crystal & space group & theory & reflectance trough wavelength [nm] & reflectance at the local minimum of the reflection spectrum [%] \\
\hline
AcCdSi & Imma & r²SCAN & 460 & 44 \\
Zr6CuBi2 & P-62m & r²SCAN & 670 & 49 \\
FeCo2Ni & Cmme & r²SCAN & 450 & 57 \\
Bi2ZrF11 & Ibam & r²SCAN & 560 & 3 \\
Cu2TiGa & F-43m & r²SCAN & 470 & 35 \\
Ba2PdPt4Sn3 & P-4m2 & r²SCAN & 670 & 50 \\
Y8P3Se4S & R-3m & r²SCAN & 550 & 9 \\
SrPd6Si4 & P-6m2 & r²SCAN & 470 & 42 \\